Computed values

MnIn2F4 (I4/mmm) | r²SCAN+U | effective mass of conduction electrons within the a–b plane 0.50 mₑ | electron m* (∥ c) 0.65 mₑ
C16H12BF4FeNO2 (P-1) | r²SCAN+rVV10 | effective mass of electrons at an angle of 8° to [1−10] 18 mₑ | effective electron mass at 12° to the ab-plane normal 39 mₑ
YAgO3 (Pbcm) | r2SCAN meta-GGA | electron m* (∥ c) 1.0 mₑ | me*[010] 8.6 mₑ | effective electron mass in the a direction 9.2 mₑ
SrNiCr2O8 (R-3) | r²SCAN+U | effective mass of conduction electrons within the a–b plane 8.6 mₑ | electron m* (∥ c) 5.9 mₑ
C12H19NO2 (Cc) | r²SCAN+rVV10 | me* (5° from [001]) 2.9 mₑ | me*[010] 8.9 mₑ | effective electron mass at 5° to the a* axis 22 mₑ
Fe(IO3)3 (iron(III) iodate) (P63) | r2SCAN meta-GGA | effective mass of conduction electrons within the a–b plane 22 mₑ | electron m* (∥ c) 13 mₑ
CdUMoO6 (P42nm) | r²SCAN+U | effective mass of conduction electrons within the a–b plane 1.8 mₑ | electron m* (∥ c) 34 mₑ
TeSe2 (P21/c) | r²SCAN+rVV10 | me* (6° from [001]) 0.28 mₑ | me*[010] 1.1 mₑ | effective electron mass at 6° to the a* axis 1.2 mₑ